Simulation summary

We ran PBEsol on Sc2InAlGa2N6 in Pm and found that its unit-cell volume (Z = 1) is 124.3 Å³.

We ran r2SCAN+rVV10 on Zn4As8O7 in P3 and found that its unit cell volume (Z = 1) is 370.9 Å³.

When ScZr2Al in I4/mmm is calculated with r2SCAN+SOC, the volume of the conventional unit cell is 168.8 Å³ and the number of formula units Z is 2.

When rhombohedral GaN2Y in R-3m is calculated with PET-MAD-S 1.6 (machine-learned potential), the unit cell volume (hexagonal axes, 12 atoms) is 143.1 Å³ and the volume per atom is 11.93 Å³.

When rhombohedral Ga3GeRh4 in R3 is calculated with PBEsol, the unit cell volume (hexagonal axes) is 333.7 Å³ and the number of atoms in the cell is 24.

When SnPb5S3Se3 in Cm is calculated with PBEsol, the unit cell volume is 640.2 Å³ and the number of formula units Z is 2.

When Cs4CdSb2 in P63/mmc is calculated with PBE, the cell volume (14 atoms) is 820.0 Å³.

When tetragonal N2ScY in P4/mmm is calculated with LDA, the unit cell volume (Z = 1) is 50.06 Å³ and the volume per atom is 12.51 Å³.

We ran r2SCAN+U on Au2ZrTiO5 in P-1 and found that its cell volume is 252.7 Å³ and its number of atoms in the cell is 18.

We ran revTPSS on hexagonal InMgZn in P-62m and found that its unit cell volume (9 atoms) is 172.8 Å³.

We ran r2SCAN+rVV10 on cubic Lu2MgSe4 in Fd-3m and found that its volume of the unit cell is 1483 Å³, its number of formula units Z is 8 and its volume per atom is 26.48 Å³.

When trigonal K2SSe3Ta2 in P3m1 is calculated with r²SCAN, the cell volume V is 175.1 Å³ and the number of formula units Z is 1.

We ran MACE-MPA-0 (machine-learned potential) on monoclinic Cd2Mg2O5Zn in Cm and found that its volume of the unit cell is 279.1 Å³, its number of formula units Z is 2 and its volume per atom is 13.96 Å³.

We ran LDA on hexagonal AlGaY in P-6m2 and found that its unit-cell volume (3 atoms) is 58.05 Å³ and its volume per atom is 19.35 Å³.

We ran rev-vdW-DF2 on Hf2S in P63/mmc and found that its cell volume (6 atoms) is 115.0 Å³ and its volume per atom is 19.16 Å³.

When SnCl4 in C2/c is calculated with optB88-vdW, the cell volume V is 537.2 Å³ and the number of atoms in the cell is 20.

When monoclinic Ba8PdRh2 in C2/m is calculated with r²SCAN, the unit-cell volume is 1029 Å³ and the number of atoms in the cell is 22.

We ran PBE on FeNiO2 in P4/mmm and found that its unit cell volume (4 atoms) is 39.20 Å³ and its volume per atom is 9.801 Å³.

When cubic NiSi2 (nickel disilicide) in Fm-3m is calculated with PBE, the volume of the unit cell (Z = 4) is 162.1 Å³.

We ran vdW-DF on orthorhombic LaNi in Cmcm and found that its unit-cell volume (Z = 4) is 189.0 Å³.

We ran PET-MAD-S 1.6+D3(BJ) (machine-learned potential) on Rb3Na2Br5 in I4/mmm and found that its unit-cell volume is 698.1 Å³ and its number of formula units Z is 2.

When trigonal LaP2Pd2Sr in P-3m1 is calculated with vdW-DF3-opt2, the volume of the unit cell is 128.0 Å³ and the number of atoms in the cell is 6.

When rhombohedral AlN5Sc2Y2 in R3m is calculated with PET-OMat-S+D3(BJ) (machine-learned potential), the unit cell volume (hexagonal axes) is 355.7 Å³ and the number of formula units Z is 3.

We ran PBEsol on rocksalt scandium nitride in Fm-3m and found that its unit cell volume (Z = 4) is 89.04 Å³.